1. LaSc2H3At6 (Cm, no. 8), on the lattice of LaSc2F3At6: HSE06+D3(BJ) minimum optical phonon frequency ω_min at the Γ point (imaginary modes negative) -30.98 cm⁻¹
2. BaAuGa2Si (I4mm): DFT (PBEsol) minimum optical phonon frequency ω_min at the Γ point (imaginary modes negative) 83.65 cm⁻¹, phonon resistivity ρ_ph perpendicular to c at T = 300 K 24.76 uOhm cm, c-axis resistivity due to electron-phonon scattering at 300 K 44.71 uOhm cm, dimensionless electron–phonon coupling λ_el-ph 0.522, mean free path l_e of conduction electrons at 300 K 6.757 nm
3. LaLuO3 (lanthanum lutetium oxide) (P-6m2, no. 187): SevenNet-l3i5 (machine-learned potential) minimum optical phonon frequency ω_min at the Γ point (imaginary modes negative) 69.62 cm⁻¹
4. HfNb2Mo5 (I4/mmm, no. 139): DFT (PBEsol) minimum optical phonon frequency ω_min at the Γ point (imaginary modes negative) 148.2 cm⁻¹, phonon resistivity ρ_ph perpendicular to c at T = 300 K 5.299 uOhm cm, c-axis resistivity due to electron-phonon scattering at 300 K 5.352 uOhm cm, dimensionless electron–phonon coupling λ_el-ph 0.312, mean free path l_e of conduction electrons at 300 K 13.32 nm